According to r2SCAN+DMFT at 600 K with no U on the anions, paramagnetic, CsSmMnSe3 (space group Cmcm) (double counting: following, bands: r2scan, kelvin: 600) (remark: 4f levels left out; 4f moments left out) has a paramagnet's gap by DMFT of 2.19 eV, a paramagnet's largest lasting local moment along one axis by DMFT of 4.68 μB and a largest instantaneous local moment along one axis by DMFT of 4.72 μB.
At the r2SCAN+DMFT at 600 K with a fixed double counting, paramagnetic level, V2CS2 (space group R-3m) (double counting: fixed, bands: r2scan, kelvin: 600) shows a paramagnet's gap by DMFT of 0.0 eV, a mass enhancement by DMFT of 1.18, an electronic heat capacity coefficient γ by DMFT, per formula unit of 2.9 mJ/(mol K²), a paramagnet's largest lasting local moment along one axis by DMFT of 0.10 μB and a largest instantaneous local moment along one axis by DMFT of 1.73 μB.
According to r2SCAN+DMFT at 600 K with a fixed double counting, paramagnetic, NiPd3 (space group Pm-3m) (double counting: fixed, bands: r2scan, kelvin: 600) has a paramagnet's gap by DMFT of 0.0 eV, a paramagnet's largest lasting local moment along one axis by DMFT of 0.72 μB and a largest instantaneous local moment along one axis by DMFT of 1.04 μB.
According to r2SCAN+DMFT at 600 K with a fixed double counting, paramagnetic, CrTi2O5 (space group P-1) (double counting: fixed, bands: r2scan, kelvin: 600) has a paramagnet's gap by DMFT of 0.0 eV, a paramagnet's largest lasting local moment along one axis by DMFT of 2.88 μB and a largest instantaneous local moment along one axis by DMFT of 3.04 μB.
At the r2SCAN+DMFT at 600 K with a fixed double counting, paramagnetic level, FePd2Ge3 (space group Pnma) (double counting: fixed, bands: r2scan, kelvin: 600) shows a paramagnet's gap by DMFT of 0.0 eV, a mass enhancement by DMFT of 1.33, an electronic heat capacity coefficient γ by DMFT, per formula unit of 8.1 mJ/(mol K²), a paramagnet's largest lasting local moment along one axis by DMFT of 0.35 μB and a largest instantaneous local moment along one axis by DMFT of 1.72 μB.
According to PBEsol+DMFT at 600 K, paramagnetic, NaBaNb2O6 (space group P4/mmm) (double counting: following, bands: pbesol, kelvin: 600) has a paramagnet's gap by DMFT of 0.0 eV, a mass enhancement by DMFT of 1.15, an electronic heat capacity coefficient γ by DMFT, per formula unit of 6.5 mJ/(mol K²), a paramagnet's largest lasting local moment along one axis by DMFT of 0.10 μB and a largest instantaneous local moment along one axis by DMFT of 1.42 μB.
According to PBEsol+DMFT at 600 K with a fixed double counting, paramagnetic, V3Pd5Cu (space group Imm2) (double counting: fixed, bands: pbesol, kelvin: 600) has a paramagnet's gap by DMFT of 0.0 eV, a mass enhancement by DMFT of 1.47, an electronic heat capacity coefficient γ by DMFT, per formula unit of 25.2 mJ/(mol K²), a paramagnet's largest lasting local moment along one axis by DMFT of 0.65 μB and a largest instantaneous local moment along one axis by DMFT of 2.11 μB.
At the PBEsol+DMFT at 600 K with a fixed double counting, paramagnetic level, Sc2Fe3Ge2Si3 (space group P4/mnc) (double counting: fixed, kelvin: 600) shows a paramagnet's gap by DMFT of 0.0 eV, a mass enhancement by DMFT of 1.30, an electronic heat capacity coefficient γ by DMFT, per formula unit of 14.1 mJ/(mol K²), a paramagnet's largest lasting local moment along one axis by DMFT of 0.23 μB and a largest instantaneous local moment along one axis by DMFT of 1.68 μB.
At the PBEsol+DMFT at 600 K with a fixed double counting, paramagnetic level, Ti4Mn6AlGe (space group R-3m) shows a paramagnet's gap by DMFT of 0.0 eV, a mass enhancement by DMFT of 2.20, an electronic heat capacity coefficient γ by DMFT, per formula unit of 74.3 mJ/(mol K²), a largest instantaneous local moment along one axis by DMFT of 2.36 μB and a paramagnet's largest lasting local moment along one axis by DMFT of 1.10 μB.
According to r2SCAN+DMFT at 600 K with a fixed double counting, paramagnetic, Zr3VPd4Pb4 (space group P-43m) (double counting: fixed, bands: r2scan, kelvin: 600) has a paramagnet's gap by DMFT of 0.0 eV, a paramagnet's largest lasting local moment along one axis by DMFT of 1.84 μB and a largest instantaneous local moment along one axis by DMFT of 2.57 μB.
At the PBEsol+DMFT at 600 K with a fixed double counting, paramagnetic level, Ta2MoFe6 (space group R-3m) (double counting: fixed, bands: pbesol, kelvin: 600) shows a paramagnet's gap by DMFT of 0.0 eV, a mass enhancement by DMFT of 1.93, an electronic heat capacity coefficient γ by DMFT, per formula unit of 70.1 mJ/(mol K²), a paramagnet's largest lasting local moment along one axis by DMFT of 0.95 μB and a largest instantaneous local moment along one axis by DMFT of 2.04 μB.
At the r2SCAN+DMFT at 600 K with a fixed double counting, paramagnetic level, Ti4Mn2C5As (space group P63/mmc) (double counting: fixed, bands: r2scan, kelvin: 600) shows a paramagnet's gap by DMFT of 0.0 eV, a paramagnet's largest lasting local moment along one axis by DMFT of 0.70 μB and a largest instantaneous local moment along one axis by DMFT of 2.01 μB.